DFT results

Crystal & Space group & System & experimental value & Functional & Remark & Result \\
\hline
Ni$_3$Si$_2$ & Pnma & - & - & r²SCAN & - & volume 11.5 Å³ per atom \\
Ag$_3$Y$_2$ & Fdd2 & - & - & r²SCAN & - & mean Bader charge (Y) 1.61 e; mean Bader charge (Ag) -1.07 e \\
Ta4Mn3Co & Pmmm & - & - & r²SCAN & - & unscreened plasma energy of free electrons 4.05 eV; least unscreened plasma energy over polarisations 3.66 eV; lowest plasmon 22.19 eV; sunlight absorbed by an opaque piece 44 %; daylight through a 10 nm film 12 %; width of hyperbolic range 0.00 eV \\
ordered In$_{0.5}$Al$_{0.5}$P & P-4m2 & Ce$_{\mathrm{In}}$ defect, at the chemical potential limit most favorable to the defect & - & r2SCAN with HSE06 band edges & - & formation energy with Fermi level in mid gap 2.29 eV \\
1T-titanium ditelluride & - & Zn$_{\mathrm{Ti}}$ defect, 1 of 9 replaced & - & BEEF-vdW & - & density of states within about 0.4 eV of the Fermi level 0.544 states/eV per atom \\
Zn$_2$AgPt$_3$ & P4/mmm & - & - & PET-OMAD-S (machine-learned potential) & - & elastic constant C44 77.78 GPa; Poisson's ratio (Hill average) 0.357; longitudinal speed of sound in a polycrystal 4.045 km/s; transverse speed of sound in a polycrystal 1.907 km/s; elastic Debye temperature 261.9 K \\
InLi$_4$SbO$_6$ & C2 & - & - & r²SCAN & - & energy above hull 0.0 meV/atom; cohesive energy 4.36 eV/atom; density 4.98 g/cm³; formation energy with spin-orbit coupling -1.999 eV/atom \\
InLa$_5$Se$_4$ & I4/m & - & - & vdW-DF-C09 & doubtful: it includes the strain energy of another functional's geometry & formation energy -1.71 eV per atom \\
lead tetraborate & Pmn2$_1$ & p-type transport & - & HSE06 with spin–orbit coupling & - & highest power factor over relaxation time (300 K) 6.1 ×10¹⁰ W/(m K² s); highest power factor over relaxation time (600 K) 19 ×10¹⁰ W/(m K² s); highest power factor over relaxation time (900 K) 33 ×10¹⁰ W/(m K² s) \\
AgPt$_4$Sr(111) surface & F-43m & a half-occupied layer of Ag termination above Pt and, on the other side, a half-occupied layer of Ag termination above 3 Pt & - & r²SCAN & - & mean surface energy 1.38 J/m²; mean tensile surface stress averaged over directions 1.4 N/m \\
TcKBr$_3$ & C2/m & - & - & r2SCAN+rVV10 & - & volume 31.0 Å³ per atom \\
Ag2VAsO6 & P-1 & Pb substituting for Ag (3-fold site), 1 in 8 & - & DD-RSH-CAM & doubtful & theoretical widest gap near the Fermi level 2.770 eV \\
Sc$_2$Ba$_2$O$_5$ & P4/mmm & at 9 GPa & - & HLE16 & doubtful & hole mass (harmonic mean over directions) 1.472 m_e \\
Ba2Cu6GaAl & R-3m & - & - & r²SCAN & - & resistivity times mean free path along worst axis 20.3 ×10⁻¹⁶ Ω m² \\
Pa$_3$NaCs$_4$Se$_8$ & R-3m & - & - & r2SCAN+rVV10 & - & electrons per atom (filled shells, Cs 5p) 6.0; band centre from the valence band top (filled shells, Cs 5p) -10.22 eV; electrons per atom (filled shells, Pa 6d) 2.3; electrons per atom (filled shells, Pa 5f) 1.8; band centre from the valence band top (filled shells, Pa 5f) -1.06 eV; electrons per atom (filled shells, Se 4p) 4.7 \\
SnCu$_3$(10-10) surface & P6$_3$/mmc & Sn termination above Cu & - & r²SCAN & - & work function 4.49 eV \\
magnesium orthovanadate & R-3m & O$_{\mathrm{i}}$ defect, at the chemical potential limit most favorable to the defect & - & r2SCAN with HSE06 band edges & - & formation energy with Fermi level at valence band top (charge +3) 1.09 eV; formation energy with Fermi level at valence band top (charge +2) 1.15 eV; formation energy with Fermi level at valence band top (charge +1) 1.74 eV; formation energy with Fermi level at valence band top (charge 0) 3.44 eV; formation energy with Fermi level at valence band top (charge -1) 7.03 eV; formation energy with Fermi level at valence band top (charge -2) 10.89 eV \\
TiMn$_2$O$_6$ & Pmn2$_1$ & - & - & HSE06 & - & mean altermagnetic splitting in HSE06 0.012 eV \\
glassy Ge$_{13}$Sb$_{54}$Te$_{33}$ & - & - & - & r2SCAN+rVV10 & a learned potential made the glass; its conductivities tend to be high & Cahill-Pohl minimum thermal conductivity at 300 K 0.28 W/(m K); Cahill-Pohl minimum thermal conductivity at high temperature 0.29 W/(m K); longitudinal speed of sound 2.51 km/s; transverse speed of sound 1.39 km/s \\
Nb$_6$C$_5$ deposited on 3C-SiC(001) & - & - & - & r²SCAN & - & interface energy 2.63 J/m² \\
a-Nb$_{0.9}$Al$_{0.1}$O$_{2.4}$ on Ge & - & - & - & dielectric-dependent PBE0 & a learned potential made the glass; this method failed its lab check & theoretical insulator gap 5.354 eV \\
Ni(111)/baddeleyite-type ZrO$_2$(001) stack & - & - & Ni on ZrO2: work of adhesion 0.9 J/m² (liquid metal) & r2SCAN+rVV10 & this method failed a lab check: a work of adhesion's change between two substrates & work of separation 1.64 J/m²; work of adhesion (at most twice the metal's surface energy) 1.64 J/m²; contact angle 110 degrees \\
Cu$_4$Rh$_2$Ca & I4/mmm & - & - & r²SCAN & - & mean spins with what they induce (Rh) 0.58 μB \\
Na$_3$SbO$_3$ & I-43m & Sb$_{\mathrm{Na}}$ defect, at the chemical potential limit most favorable to the defect & - & r2SCAN with HSE06 band edges & - & formation energy with Fermi level in mid gap 2.28 eV \\